| compound | space group | functional | volume per atom [Å³ per atom] |
|---|---|---|---|
| Mg2Rh | P-3m1 | r²SCAN | 16 |
| Rb2AlH5 | P4/mmm | r²SCAN | 17 |
| Y4Ge2Br3Cl | Cm | r2SCAN+D3(BJ) | 28 |
| MoPd3Cu2 | P4/mmm | r²SCAN | 14 |